CaCoLaY₂ (space group P4/mmm); r2SCAN meta-GGA; V_zz at the Ca nucleus 0.12 ×10²¹ V/m²; quadrupole asymmetry parameter for calcium 0.00; magnitude of C_Q(Ca) 0.119 MHz; highest Ca NQR frequency 0.026 MHz; V_zz at the La nucleus 3.75 ×10²¹ V/m²; quadrupole asymmetry parameter for lanthanum 0.00
AsNiPd (space group P4/nmm); r2SCAN meta-GGA; V_zz at the Ni nucleus 0.68 ×10²¹ V/m²; quadrupole asymmetry parameter for nickel 0.00; magnitude of C_Q(Ni) 2.68 MHz; highest Ni NQR frequency 1.34 MHz; V_zz at the As nucleus -4.83 ×10²¹ V/m²; quadrupole asymmetry parameter for arsenic 0.00
magnesite (CMgO₃); r2SCAN meta-GGA; V_zz at the Mg nucleus -0.49 ×10²¹ V/m²; quadrupole asymmetry parameter for magnesium 0.00; magnitude of C_Q(Mg) 2.35 MHz; highest Mg NQR frequency 0.706 MHz; V_zz at the C nucleus 3.17 ×10²¹ V/m²; quadrupole asymmetry parameter for carbon 0.00
Ba₂CuMg₂P₃ (space group P6₃/mmc); r2SCAN meta-GGA; V_zz at the Ba nucleus -7.07 ×10²¹ V/m²; quadrupole asymmetry parameter for barium 0.00; magnitude of C_Q(Ba) 40.3 MHz; highest Ba NQR frequency 20.2 MHz; V_zz at the Mg nucleus 0.26 ×10²¹ V/m²; quadrupole asymmetry parameter for magnesium 0.00
CuLa₂Pt₃ (space group Fmmm); r2SCAN meta-GGA; V_zz at the Cu nucleus 7.49 ×10²¹ V/m²; quadrupole asymmetry parameter for copper 0.07; magnitude of C_Q(Cu) 39.8 MHz; highest Cu NQR frequency 19.9 MHz
YAgZn2 (space group Cmcm); r2SCAN meta-GGA; V_zz at the Y nucleus 2.37 ×10²¹ V/m²; quadrupole asymmetry parameter for yttrium 0.32; V_zz at the Ag nucleus 6.12 ×10²¹ V/m²; quadrupole asymmetry parameter for silver 0.85; V_zz at the Zn nucleus -2.39 ×10²¹ V/m²; quadrupole asymmetry parameter for zinc 0.83
Au₉Pd₂Sr₃ (space group Immm); r2SCAN meta-GGA; V_zz at the Pd nucleus -2.79 ×10²¹ V/m²; magnitude of C_Q(Pd) 44.5 MHz; highest Pd NQR frequency 13.3 MHz
Ag₂MnS₄Sb (space group Pmn2₁); r2SCAN meta-GGA; V_zz at the Sb nucleus -4.75 ×10²¹ V/m²; quadrupole asymmetry parameter for antimony 0.05; magnitude of C_Q(Sb) 62.3 MHz; highest Sb NQR frequency 18.7 MHz
GaRh₂SiSr (space group P4/nmm); r2SCAN meta-GGA; V_zz at the Sr nucleus 2.45 ×10²¹ V/m²; quadrupole asymmetry parameter for strontium 0.00; magnitude of C_Q(Sr) 18.1 MHz; highest Sr NQR frequency 3.01 MHz; V_zz at the Ga nucleus -1.66 ×10²¹ V/m²; quadrupole asymmetry parameter for gallium 0.00
Br₂FIn (space group Immm); r2SCAN+rVV10; V_zz at the In nucleus -0.76 ×10²¹ V/m²; quadrupole asymmetry parameter for indium 0.38; magnitude of C_Q(In) 14.2 MHz; highest In NQR frequency 2.35 MHz; V_zz at the Br nucleus -29.0 ×10²¹ V/m²; quadrupole asymmetry parameter for bromine 0.33
Cs₂Se₅ (space group C2/m); r2SCAN+rVV10; V_zz at the Cs nucleus -5.76 ×10²¹ V/m²; quadrupole asymmetry parameter for cesium 0.03; magnitude of C_Q(Cs) 0.477 MHz; highest Cs NQR frequency 0.102 MHz
Br₄Mn₃O₄Sb₂ (space group Cmce); r2SCAN+U+rVV10; V_zz at the Sb nucleus -40.8 ×10²¹ V/m²; quadrupole asymmetry parameter for antimony 0.58; magnitude of C_Q(Sb) 536 MHz; highest Sb NQR frequency 152 MHz
AsNaTe₂Zr₂ (space group R3̄m); r2SCAN+rVV10; V_zz at the Te nucleus -0.15 ×10²¹ V/m²; quadrupole asymmetry parameter for tellurium 0.00
N₂Sb₃Sr₂Y₄ (space group I4/mmm); r2SCAN+rVV10; V_zz at the N nucleus 1.30 ×10²¹ V/m²; quadrupole asymmetry parameter for nitrogen 0.00; magnitude of C_Q(N) 0.643 MHz; highest N NQR frequency 0.482 MHz
Ba3Pt8Zn (space group R3m); r2SCAN meta-GGA; V_zz at the Zn nucleus -3.69 ×10²¹ V/m²; quadrupole asymmetry parameter for zinc 0.00; magnitude of C_Q(Zn) 10.9 MHz; highest Zn NQR frequency 3.27 MHz
Co₅Ni₄ (space group I4/mmm); r2SCAN meta-GGA; V_zz at the Ni nucleus -0.35 ×10²¹ V/m²; quadrupole asymmetry parameter for nickel 0.98; magnitude of C_Q(Ni) 1.36 MHz; highest Ni NQR frequency 0.781 MHz